an estimate of Ce³⁺'s light (r2SCAN+U ΔSCF and a learned potential's force constants, scaled to measurement) predicts that Li3GdI3Br3 (R3) has an est. Ce(III) 5d-to-4f transition energy in emission of 3.19 eV.